According to DFT-r2SCAN, Pb3Si2O7 (R-3c) has a bulk modulus K of 30 GPa.

At the r2SCAN+rVV10 level, KSnAs (P63mc) shows a ΔE(VB1–VB2) of 0.68 eV.

According to DFT-r2SCAN, NpS3Ti (Pnma) has a mean Np Bader volume of 19.7 Å3, a mean Ti Bader volume of 9.4 Å3 and a mean S Bader volume of 22.5 Å3.

According to DFT-r2SCAN, MgPtIrO6 (P-31c) has a C11 of 268 GPa, a C12 of 114 GPa, a C13 of 88.8 GPa, a C33 of 141 GPa, a C44 of 67.7 GPa and a C15 of -16.3 GPa.

At the r2SCAN+rVV10 level, the (110) surface plane of ordered HgTe0.75Se0.25 (P-4m2) shows a surface ionization energy of 5.32 eV.

At the r2SCAN+rVV10 level, La2RhAgBi4 (P-4m2) shows an intensity reflection coefficient at 450 nm of 42 %, an intensity reflection coefficient at 550 nm of 49 %, an intensity reflection coefficient at 633 nm of 50 % and an intensity reflection coefficient at 650 nm of 49 %.

According to r2SCAN+rVV10, Y3AsTe2 (Immm) has an Im ε_inter at ħω = 0.5 eV of 19, an Im ε_inter at ħω = 0.75 eV of 2.7, an Im ε_inter at ħω = 1 eV of 5.1, an Im ε_inter at ħω = 1.25 eV of 7.3, an Im ε_inter at ħω = 1.5 eV of 5.6 and an Im ε_inter at ħω = 2 eV of 3.1.

According to r2SCAN+rVV10, ordered Cs0.4Li0.6I (C2/m) has an energy above the hull (EAH) of 0.0 meV per atom, a cohesive energy per atom of 2.91 eV/atom, a volumetric mass density of 4.04 g/cc and a ΔEf with SOC of -1.526 eV/atom.